Calculated properties

monoclinic Cu₂ZnGeTe₃S in #8, Ge vacancy defect (Vac_Ge) by r²SCAN+rVV10 with HSE06 band edges -> number of unpaired electrons (q = +2) 0.00, number of unpaired electrons (q = +1) 1, number of unpaired electrons (q = 0) 0.00, number of unpaired electrons (q = -2) 0.00
orthorhombic Zr₃N₄, vanadium incorporated on the Zr sublattice, 4c site (0.07, 0.25, 0.12) by r²SCAN with HSE06 band edges -> number of unpaired electrons (q = +1) 0.00, number of unpaired electrons (q = 0) 1, number of unpaired electrons (q = -1) 2
cubic ScF₃ in #221, Cu in an interstitial position (Cuᵢ) by r²SCAN with HSE06 band edges -> number of unpaired electrons (q = +2) 1, number of unpaired electrons (q = +1) 0.00, number of unpaired electrons (q = -1) 0.00
tetragonal Al₂CS in #115, N incorporated on the S sublattice (N_S) by r²SCAN with HSE06 band edges (remark: further charges may be stable) -> number of unpaired electrons (q = 0) 1, number of unpaired electrons (q = -1) 0.00
monoclinic SnPO₃F in #14, N incorporated on the O sublattice (N_O), 4e Wyckoff site, (x, y, z) = (0.31, 0.19, 0.54) by r²SCAN+rVV10 with HSE06 band edges -> number of unpaired electrons (q = +1) 0.00, number of unpaired electrons (q = 0) 1, number of unpaired electrons (q = -1) 0.00
γ-GaSe, Br incorporated on the Se sublattice (Br_Se), at (0, 0, 0.29), Wyckoff 3a by r²SCAN+rVV10 with HSE06 band edges -> number of unpaired electrons (q = +1) 0.00, number of unpaired electrons (q = 0) 1, number of unpaired electrons (q = -1) 0.00
Bi12SiO20 in I23, Ni on Bi's site by r²SCAN with HSE06 band edges -> number of unpaired electrons (q = +1) 0.00, number of unpaired electrons (q = 0) 1, number of unpaired electrons (q = -1) 2, number of unpaired electrons (q = -2) 1, number of unpaired electrons (q = -3) 0.00
tetragonal Cu₂MgTiS₄ in #121, Nb incorporated on the Ti sublattice (Nb_Ti) by r²SCAN with HSE06 band edges (remark: further charges may be stable) -> number of unpaired electrons (q = +1) 0.00, number of unpaired electrons (q = 0) 1
orthorhombic AgNiSbS₃ in #19, Te incorporated on the Sb sublattice (Te_Sb) by r²SCAN with HSE06 band edges -> number of unpaired electrons (q = +1) 0.00, number of unpaired electrons (q = 0) 1
triclinic CaMgP₂O₇ in #2, vanadium incorporated on the Mg sublattice by r²SCAN with HSE06 band edges (remark: further charges may be stable) -> number of unpaired electrons (q = +2) 1, number of unpaired electrons (q = +1) 2, number of unpaired electrons (q = 0) 3, number of unpaired electrons (q = -3) 2
monoclinic La(CN₂)Cl in #11, Si incorporated on the N sublattice (Si_N), 2e Wyckoff site, (x, y, z) = (0.57, 0.25, 0.84) by r²SCAN with HSE06 band edges -> number of unpaired electrons (q = +3) 0.00, number of unpaired electrons (q = +1) 0.00, number of unpaired electrons (q = 0) 1, number of unpaired electrons (q = -1) 0.00
orthorhombic BaSbO₂Cl in #63, Ba vacancy defect (Vac_Ba) by r²SCAN with HSE06 band edges (remark: further charges may be stable) -> number of unpaired electrons (q = 0) 0.00, number of unpaired electrons (q = -1) 1, number of unpaired electrons (q = -2) 0.00